DFT results

Compound, Space group, Theory, Result, lab value
La2Au4GaGe3, "P-4m2, no. 115", r2SCAN meta-GGA, energy above hull (E_hull) 0.0 meV atom⁻¹; cohesion energy 4.29 eV per atom; electronic DOS g(E_F) 0.37 per eV per atom; bare electronic specific heat coefficient γ 8.8 mJ/(mol K²); crystallographic density D_x 10.74 g/cm3; formation energy E_f calculated with spin–orbit coupling (SOC) -0.712 eV per atom, -
NiCu7, Fm-3m, r2SCAN meta-GGA, vibrational entropy S_vib at T = 50 K 15.2 J/(mol K); vibrational entropy S_vib at T = 100 K 69.6 J/(mol K); vibrational entropy S_vib at T = 200 K 172.8 J/(mol K); vibrational entropy S_vib at T = 298 K 244.8 J/(mol K); vibrational entropy S_vib at T = 600 K 379.2 J/(mol K); vibrational entropy S_vib at T = 1000 K 480.0 J/(mol K), -
Ti6Zn5Al, "Cmmm, no. 65", r2SCAN meta-GGA, energy above hull (E_hull) 50 meV atom⁻¹; cohesion energy 3.50 eV per atom; electronic DOS g(E_F) 0.61 per eV per atom; bare electronic specific heat coefficient γ 17.4 mJ/(mol K²); crystallographic density D_x 5.77 g/cm3, -
HfTiPd4Al2, "P-6m2, no. 187", r2SCAN meta-GGA, energy above hull (E_hull) 36 meV atom⁻¹; cohesion energy 5.10 eV per atom; electronic DOS g(E_F) 0.67 per eV per atom; bare electronic specific heat coefficient γ 12.56 mJ/(mol K²); crystallographic density D_x 8.99 g/cm3; formation energy E_f calculated with spin–orbit coupling (SOC) -0.769 eV per atom, -
Mn3FeN4, "I-42m, no. 121", r2SCAN meta-GGA, energy above hull (E_hull) 69 meV atom⁻¹; cohesion energy 4.60 eV per atom; electronic DOS g(E_F) 0.21 per eV per atom; bare electronic specific heat coefficient γ 3.84 mJ/(mol K²); crystallographic density D_x 5.21 g/cm3, -
CrSnF7, "C2221, no. 20", "PET-OMat, harmonic, at constant volume, on a structure that the potential relaxed and DFT didn't", "constant-volume heat capacity C_V at 298 K (MLIP, harmonic approximation) 185.4 J/(mol K)", -
Cu2AuInS4, I-42m, r2SCAN meta-GGA, energy above hull (E_hull) 94 meV atom⁻¹; cohesion energy 3.52 eV per atom; electronic DOS g(E_F) 0.71 per eV per atom; bare electronic specific heat coefficient γ 13.36 mJ/(mol K²); crystallographic density D_x 5.78 g/cm3; formation energy E_f calculated with spin–orbit coupling (SOC) -0.342 eV per atom, -
MoPt2-type CrNi2, -, DFT (PBEsol), wavenumber of the lowest-lying optical phonon at the Brillouin zone centre (negative if imaginary) 191.6 cm^-1; mean coefficient of linear thermal expansion at T = 300 K 10.03 10⁻⁶/K; mode-averaged Grüneisen parameter at T = 300 K 2.118; isobaric heat capacity at 300 K 70.98 J/(mol K); absolute entropy at 298.15 K 78.09 J/(mol K), -
La3Zn4Ge4, "C2/m, no. 12", r2SCAN meta-GGA, energy above hull (E_hull) 27 meV atom⁻¹; cohesion energy 3.68 eV per atom; electronic DOS g(E_F) 0.27 per eV per atom; bare electronic specific heat coefficient γ 6.9 mJ/(mol K²); crystallographic density D_x 6.80 g/cm3, -
Mg2ZnF6, P-3m1, r2SCAN meta-GGA, vibrational entropy S_vib at T = 50 K 9.0 J/(mol K); vibrational entropy S_vib at T = 100 K 39.6 J/(mol K); vibrational entropy S_vib at T = 200 K 117.0 J/(mol K); vibrational entropy S_vib at T = 298 K 184.5 J/(mol K); vibrational entropy S_vib at T = 600 K 325.8 J/(mol K); vibrational entropy S_vib at T = 1000 K 436.5 J/(mol K), -
ZrCo2, "P63/mmc, no. 194", r2SCAN meta-GGA, energy above hull (E_hull) 46 meV atom⁻¹; cohesion energy 5.25 eV per atom; electronic DOS g(E_F) 0.92 per eV per atom; bare electronic specific heat coefficient γ 6.51 mJ/(mol K²); crystallographic density D_x 8.28 g/cm3, ZrCo2 (Fd-3m): density 8.46 g/cm³
Ti6C5, "C2/m, no. 12", r2SCAN meta-GGA, isochoric heat capacity C_V at T = 50 K 7 J/(mol K); isochoric heat capacity C_V at T = 100 K 47 J/(mol K); isochoric heat capacity C_V at T = 200 K 138 J/(mol K); isochoric heat capacity C_V at T = 298 K 191 J/(mol K); isochoric heat capacity C_V at T = 600 K 249 J/(mol K); isochoric heat capacity C_V at T = 1000 K 265 J/(mol K), -
FePd2Cu5, "Pbam, no. 55", r2SCAN meta-GGA, energy above hull (E_hull) 38 meV atom⁻¹; cohesion energy 4.10 eV per atom; electronic DOS g(E_F) 0.44 per eV per atom; bare electronic specific heat coefficient γ 8.24 mJ/(mol K²); crystallographic density D_x 9.70 g/cm3, -
Ni2IrZn, "Cm, no. 8", r2SCAN meta-GGA, energy above hull (E_hull) 36 meV atom⁻¹; cohesion energy 4.58 eV per atom; electronic DOS g(E_F) 0.76 per eV per atom; bare electronic specific heat coefficient γ 7.16 mJ/(mol K²); crystallographic density D_x 12.83 g/cm3; formation energy E_f calculated with spin–orbit coupling (SOC) -0.110 eV per atom, -
ZrVS2, Pmma, PBEsol+DMFT, electronic specific heat coefficient 28.128 mJ/(mol K²), -
LaSbOTe2, "P4/nmm, no. 129", r²SCAN+rVV10, energy above hull (E_hull) 43 meV atom⁻¹; cohesion energy 4.67 eV per atom; electronic DOS g(E_F) 0.017 per eV per atom; bare electronic specific heat coefficient γ 0.20 mJ/(mol K²); crystallographic density D_x 6.33 g/cm3; formation energy E_f calculated with spin–orbit coupling (SOC) -1.688 eV per atom, -
cubic cadmium selenide (CdSe), "F-43m, no. 216", r2SCAN meta-GGA, mean coefficient of linear thermal expansion at T = 300 K 4.473 10⁻⁶/K; mode-averaged Grüneisen parameter at T = 300 K 0.508; isobaric heat capacity at 300 K 48.24 J/(mol K); absolute entropy at 298.15 K 85.92 J/(mol K), "CdSe (P63mc): linear thermal expansion coefficient 3.8 10⁻⁶/K (300 K), heat capacity 48.8 J/(mol K) (300 K); CdSe (α, P63mc): standard entropy 85 J/(mol K) (298.15 K, second law evaluation, transpiration vapour pressure)"
ScOF, P21/c, r2SCAN meta-GGA, vibrational entropy S_vib at T = 50 K 2.4 J/(mol K); vibrational entropy S_vib at T = 100 K 12.0 J/(mol K); vibrational entropy S_vib at T = 200 K 36.6 J/(mol K); vibrational entropy S_vib at T = 298 K 58.2 J/(mol K); vibrational entropy S_vib at T = 600 K 104.1 J/(mol K); vibrational entropy S_vib at T = 1000 K 140.7 J/(mol K), -
LaScPd2, "P4/mmm, no. 123", PBEsol+DMFT, electronic specific heat coefficient 8.800 mJ/(mol K²), -
Re6CoPd, "P-6m2, no. 187", r2SCAN meta-GGA, energy above hull (E_hull) 18 meV atom⁻¹; cohesion energy 6.78 eV per atom; electronic DOS g(E_F) 0.51 per eV per atom; bare electronic specific heat coefficient γ 9.68 mJ/(mol K²); crystallographic density D_x 18.96 g/cm3, -
ScZrRuIn, P4mm, PBEsol+DMFT, electronic specific heat coefficient 0.900 mJ/(mol K²), -
calcium metaniobate (CaNb2O6), "C2/m, no. 12", r2SCAN meta-GGA, vibrational entropy S_vib at T = 50 K 9.9 J/(mol K); vibrational entropy S_vib at T = 100 K 41.4 J/(mol K); vibrational entropy S_vib at T = 200 K 113.4 J/(mol K); vibrational entropy S_vib at T = 298 K 174.6 J/(mol K); vibrational entropy S_vib at T = 600 K 306.9 J/(mol K); vibrational entropy S_vib at T = 1000 K 415.8 J/(mol K), "CaNb2O6 (Pbcn): standard entropy 167.3 J/(mol K) (298.15 K, low-temperature heat capacity)"
ScV2O6, "Cm, no. 8", "harmonic phonons (r²SCAN+U, with PBEsol+U's Born charges)", upper limit over lower limit of the lowest-frequency gap in the r2SCAN+U phonon spectrum (set to 1 without a gap) 1.06; phonon zero-point energy E_ZP from r2SCAN with a Hubbard U correction 73.5 meV atom⁻¹; vibrational entropy at 298 K (r2SCAN+U) 162.0 J/(mol K); phonon heat capacity at 298 K in the harmonic approximation (r2SCAN+U) 163.8 J/(mol K), -
LuOs2Al10, Cmcm, r2SCAN meta-GGA, energy above hull (E_hull) 0.0 meV atom⁻¹; cohesion energy 4.83 eV per atom; electronic DOS g(E_F) 0.26 per eV per atom; bare electronic specific heat coefficient γ 8.1 mJ/(mol K²); crystallographic density D_x 6.59 g/cm3; formation energy E_f calculated with spin–orbit coupling (SOC) -0.477 eV per atom, -